First-principles data

* NbVW in Imma, orthorhombic: DFT (r2SCAN) volume-normalized absorption cross section of a small nanosphere in water (400–700 nm) 8.9 μm²/μm³, volume-normalized absorption cross section of a small nanosphere in water (700–1350 nm) 2.8 μm²/μm³
* BaOSiSr<sub>2</sub> in P4/mmm, tetragonal: r2SCAN+rVV10 volume-normalized absorption cross section of a small nanosphere in water (400–700 nm) 15 μm²/μm³, volume-normalized absorption cross section of a small nanosphere in water (700–1350 nm) 5.1 μm²/μm³
* BaYPd2P2 in P-3m1: DFT (r2SCAN) volume-normalized absorption cross section of a small nanosphere in water (400–700 nm) 23 μm²/μm³, volume-normalized absorption cross section of a small nanosphere in water (700–1350 nm) 7.9 μm²/μm³
* AlFe<sub>4</sub>V<sub>3</sub> in Pmmm, orthorhombic: DFT (r2SCAN) volume-normalized absorption cross section of a small nanosphere in water (400–700 nm) 11 μm²/μm³, volume-normalized absorption cross section of a small nanosphere in water (700–1350 nm) 5.2 μm²/μm³